Calculated properties

Y3ScO6 (Ia-3), electrons by r2SCAN + SOC → thermoelectric power at 600 K and a carrier density of 1e+18 cm⁻³ -540 uV/K, thermoelectric power at 600 K and a carrier density of 1e+19 cm⁻³ -344 uV/K, thermoelectric power at 600 K and a carrier density of 1e+20 cm⁻³ -162 uV/K, thermoelectric power at 600 K and a carrier density of 1e+21 cm⁻³ -41 uV/K
Cs2H6TeO6Cl2 (P21/c) by DFT (r2SCAN) → Vzz(Cs) 4.18 ×10²¹ V/m², asymmetry parameter of the electric field gradient at Cs 0.69, absolute value of eQV_zz/h at the cesium nucleus 0.347 MHz, highest nuclear quadrupole resonance frequency of cesium 0.071 MHz, Vzz(Te) -5.09 ×10²¹ V/m², asymmetry parameter of the electric field gradient at Te 0.53